First-principles data

Calculations on La6Sb2As3Se in C2/m with r2SCAN+rVV10 yield a barycentre of the filled part of the Sb 5p band referenced to the Fermi energy of -2.02 eV, an As 4s orbital occupancy per atom of 1.5, a barycentre of the filled part of the As 4s band referenced to the Fermi energy of -10.35 eV, an As 4p orbital occupancy per atom of 3.8, a barycentre of the filled part of the As 4p band referenced to the Fermi energy of -2.37 eV and a Se 4p orbital occupancy per atom of 4.6.

With r²SCAN, we obtain for Y4C2TeSe in P-6m2 a barycentre of the filled part of the Te 5p band referenced to the Fermi energy of -2.99 eV, a Se 4p orbital occupancy per atom of 4.7 and a barycentre of the filled part of the Se 4p band referenced to the Fermi energy of -3.64 eV.

With r²SCAN, we obtain for MoAlSb in I4mm a barycentre of the filled part of the Sb 5p band referenced to the Fermi energy of -4.69 eV.

With r²SCAN, we obtain for Y6Ge2AsS3 in C2/m a barycentre of the filled part of the As 4s band referenced to the Fermi energy of -11.16 eV, an As 4p orbital occupancy per atom of 4.0, a barycentre of the filled part of the As 4p band referenced to the Fermi energy of -3.01 eV, a S 3p orbital occupancy per atom of 4.7 and a barycentre of the filled part of the S 3p band referenced to the Fermi energy of -4.84 eV.

Calculations on LaRuAs2 in I4/mmm with r²SCAN yield a barycentre of the filled part of the As 4s band referenced to the Fermi energy of -11.18 eV, an As 4p orbital occupancy per atom of 3.4 and a barycentre of the filled part of the As 4p band referenced to the Fermi energy of -3.44 eV.

With r2SCAN+rVV10, we obtain for Cs2MgU2Te6 in C2/m a barycentre of the filled part of the Te 5s band referenced to the Fermi energy of -10.63 eV, a Te 5p orbital occupancy per atom of 4.6 and a barycentre of the filled part of the Te 5p band referenced to the Fermi energy of -2.12 eV.

Calculations on Hf4Ti2Ga3C3 in C2/c with r²SCAN yield a barycentre of the filled part of the Ga 4p band referenced to the Fermi energy of -2.38 eV, a C 2p orbital occupancy per atom of 3.3 and a barycentre of the filled part of the C 2p band referenced to the Fermi energy of -3.47 eV.

Calculations on Y5Bi4Te in I4/m with r2SCAN+rVV10 yield a barycentre of the filled part of the Te 5s band referenced to the Fermi energy of -12.63 eV, a Te 5p orbital occupancy per atom of 4.6 and a barycentre of the filled part of the Te 5p band referenced to the Fermi energy of -4.31 eV.